{"formula": "In2Si", "sg": "Fm-3m", "xc": "PET-OMat-S (machine-learned potential)", "volume of the conventional unit cell [Å³]": 312.3, "number of atoms in the cell": 12}
{"formula": "YScN2", "sg": "#123", "xc": "LDA", "volume of the conventional unit cell (4 atoms) [Å³]": 50.06}
{"formula": "MgSnCl6", "sg": "#149", "xc": "r2SCAN+D3(BJ)", "volume of the conventional unit cell (8 atoms) [Å³]": 182.5}
{"formula": "PdTeO4", "sg": "#15", "xc": "PBEsol", "volume of the conventional unit cell (Z = 4) [Å³]": 386.9}
{"formula": "SnSSe", "sg": "#186", "xc": "LDA", "volume of the conventional unit cell (6 atoms) [Å³]": 140.8}
{"formula": "MnPtZn4", "sg": "#11", "xc": "r2SCAN", "volume of the conventional unit cell (12 atoms) [Å³]": 168.2}
{"formula": "Mg2ZnHg3Se3Te3", "sg": "#8", "xc": "PBEsol", "volume of the conventional unit cell (Z = 2) [Å³]": 711.7}
{"formula": "La4Ga3Sn", "sg": "#25", "xc": "r2SCAN", "volume of the conventional unit cell [Å³]": 234.0, "number of atoms in the cell": 8}
{"formula": "manganese monoantimonide (MnSb)", "sg": "#194", "xc": "PBEsol", "volume of the conventional unit cell (Z = 2) [Å³]": 76.26}
{"formula": "Ru2RhPt", "sg": "#139", "xc": "PBE", "volume of the conventional unit cell (8 atoms) [Å³]": 114.3}
{"formula": "ZrNi2Si3", "sg": "#139", "xc": "MACE-MPA-0 (machine-learned potential)", "volume of the conventional unit cell (Z = 4) [Å³]": 346.0}
{"formula": "Ti2S3Se", "sg": "P3m1", "xc": "LDA", "volume of the conventional unit cell [Å³]": 110.1, "number of formula units Z": 1}
{"formula": "Ge3C", "sg": "#156", "xc": "GFN1-xTB (tight binding)", "volume of the conventional unit cell [Å³]": 74.22, "number of atoms in the cell": 4, "volume per atom [Å³]": 18.55}
{"formula": "KMgSbCl6", "sg": "P312", "xc": "PBEsol", "volume of the conventional unit cell (9 atoms) [Å³]": 264.5}
{"formula": "MnCoFe4Pt2Pd2Ni2", "sg": "Pm", "xc": "r2SCAN", "volume of the conventional unit cell [Å³]": 157.6, "number of formula units Z": 1}
{"formula": "silver aluminum ditelluride (AgAlTe2)", "sg": "#38", "xc": "LDA", "volume of the conventional unit cell (8 atoms) [Å³]": 208.7}